Computed values

At the r2SCAN+rVV10 level, BaMnAsF (space group P4/nmm) shows a mass per unit volume of 5.54 g/cm3, an energy relative to competing phases of -38 meV/atom and a cohesive energy per atom of 4.65 eV atom⁻¹.

In experiments on ThS2 (Pnma), the density is 7.36 g/cm³ (given as specific gravity) and the cohesive energy is 6.15 eV per atom (heats of formation). At the r2SCAN level, thorium sulfide (ThS₂) (space group P-62m) shows a mass per unit volume of 7.29 g/cm3 and a cohesive energy per atom of 6.22 eV atom⁻¹.

According to PBE, SnSi3 (space group P3m1) has an atomic volume of 24 Å³ per atom.

At the r2SCAN level, zirconium antimonide (ZrSb) (space group P6₃/mmc) shows an E_f of -0.8 eV atom⁻¹.